PET-MAD-S 1.6 (machine-learned potential) run on YTaN2 in P6_3/mmc finished: unit-cell volume (8 atoms) = 97.22 Å³
r2SCAN meta-GGA run on CuHgF5 in C2/m finished: cell volume V = 187.6 Å³, number of atoms in the cell = 14